{"formula": "monoclinic KSc4S6", "sg": "P2/m", "case": "(001) surface plane", "xc": "DFT-r2SCAN", "surface energy [J/m²]": 0.25}
{"formula": "CaLaNi2Si4", "sg": "Amm2", "case": "at 2 GPa", "xc": "PET-MAD-S 1.6 (machine-learned potential)", "lowest optical phonon at the zone centre (negative if imaginary) [cm⁻¹]": 87.56}
{"formula": "rhombohedral RhSc3S6", "sg": "R-3", "xc": "DFT (LDA)", "remark": "doubtful", "hole mass (harmonic mean over directions) [m_e]": 0.426}
{"formula": "tetragonal SrCa2Ag", "sg": "P4mm", "xc": "TM", "remark": "doubtful: it includes the strain energy of another functional's geometry", "energy of formation [eV per atom]": -0.06}
{"formula": "SnSb11", "sg": "P3m1", "xc": "r²SCAN+rVV10", "electrons per atom (filled shells, Sb 5p)": 3.2, "band centre from the Fermi level (filled shells, Sb 5p) [eV]": -3.18}
{"formula": "hexagonal BaAu3Ag2", "sg": "P6/mmm", "xc": "TM", "volume [Å³ per atom]": 21.5}
{"formula": "tetragonal CaLa2Cu", "sg": "P4/mmm", "xc": "DFT-PBEsol", "elastic constant C33 [GPa]": 37.61, "elastic constant C44 [GPa]": 16.37, "Drude plasma energy (mean over directions) [eV]": 3.158, "Drude plasma energy (in the basal plane) [eV]": 3.421, "Drude plasma energy (along c) [eV]": 2.553, "resistivity times mean free path, ρλ (mean over directions) [10⁻¹⁶ Ω m²]": 17.75}
{"formula": "triclinic C4H20B4I2N2O6", "sg": "P-1", "case": "at a pressure of 3 GPa", "xc": "MACE-MPA-0+D3(BJ) (machine-learned potential)", "bulk modulus [GPa]": 26}
{"formula": "MgTa2Rh3", "sg": "P4/mmm", "xc": "DFT-r2SCAN", "plasma frequency [eV]": 4.85, "rms Fermi velocity [×10⁵ m/s]": 4.40, "resistivity times mean free path [×10⁻¹⁶ Ω m²]": 10.6, "lowest plasma frequency [eV]": 4.13, "highest plasma frequency [eV]": 5.18, "resistivity times mean free path along best axis [×10⁻¹⁶ Ω m²]": 9.02}
{"formula": "Ni2TiSn", "sg": "Fm-3m", "case": "(100) surface, ending in half a plane of Ni over TiSn", "xc": "DFT-r2SCAN", "work function [eV]": 4.44}
{"formula": "GeSb2Te4", "sg": "R3m", "xc": "r²SCAN+rVV10 and r²SCAN", "mean electronic permittivity": 39.53}
{"formula": "monoclinic Ca6Bi3P", "sg": "P21/c", "xc": "r²SCAN+rVV10 shifted to the HSE06 gap", "refractive index at long wavelengths": 3.10, "electronic permittivity": 9.59, "refractive index at 589 nm": 4.00, "birefringence at long wavelengths": 0.082, "birefringence at 589 nm": 0.307, "onset of direct absorption at 1 per μm [eV]": 1.30}
{"formula": "smithsonite (ZnCO3)", "sg": "R-3c", "case": "Zn vacancy", "xc": "DFT-HSE06", "remark": "further charges may be stable", "transition level above valence band (-1/-2) [eV]": 0.89, "transition level below conduction band (-1/-2) [eV]": 4.93}
{"formula": "TaMnSi", "sg": "Amm2", "xc": "DFT-r2SCAN", "energy of formation [eV per atom]": -0.56}
{"formula": "LuN", "sg": "Fm-3m", "case": "at 300 K", "xc": "DFT-r2SCAN", "median free path (heat carriers) [nm]": 48, "median speed (heat carriers) [km/s]": 2.7, "median lifetime (heat carriers) [ps]": 19}
{"formula": "SnGe4Si", "sg": "P3m1", "xc": "PET-OMAD-S (machine-learned potential)", "energy of formation [eV per atom]": 0.05}
{"formula": "monoclinic Sr2GeO4", "sg": "P21/c", "xc": "DFT-r2SCAN", "band gap's slope at 300 K [meV/K]": -1.62, "band gap's zero point shift [meV]": -824, "band gap's shift at 300 K [meV]": -1133, "band gap's change from 0 to 300 K [meV]": -309, "mean electronic permittivity": 3.20}
{"formula": "cubic Mn4Fe7RhSi4", "sg": "P-43m", "xc": "PBEsol+DMFT", "largest lasting moment of a d shell in the paramagnet [μB]": 2.837, "largest instantaneous moment of a d shell [μB]": 3.143}
{"formula": "hexagonal Rb2NaP", "sg": "P63/mmc", "case": "(0001) plane strained biaxially by +1.5%", "xc": "DFT-HSE06", "lowest optical phonon at the zone centre (negative if imaginary) [cm⁻¹]": 52.60}
{"formula": "SrCuScS3", "sg": "Cmcm", "case": "F on S's site, site 8f at 0 0.37 0.56", "xc": "r²SCAN with HSE06 band edges", "transition level above valence band (+1/0) [eV]": 1.85, "transition level below conduction band (+1/0) [eV]": 0.03}
{"formula": "tetragonal Sr4SbAsO", "sg": "I4mm", "case": "T/K = 300", "xc": "r²SCAN+rVV10", "median free path (heat carriers) [nm]": 24, "median speed (heat carriers) [km/s]": 2.4, "median lifetime (heat carriers) [ps]": 8.5}
{"formula": "Rb4NiAs2", "sg": "R-3m", "xc": "r²SCAN+rVV10", "energy above hull [meV/atom]": 21, "cohesive energy [eV/atom]": 2.45, "density [g/cm³]": 3.40}
{"formula": "orthorhombic Tm3Mg11", "sg": "Immm", "case": "(001) surface plane", "xc": "DFT-r2SCAN", "surface energy [J/m²]": 0.97}
{"formula": "film of BaS3(100) on Bi2Se3(0001)", "xc": "r²SCAN+rVV10", "work of separation [J/m²]": 0.338, "shortest distance across [Å]": 3.21, "interface dipole [eV]": -0.0819}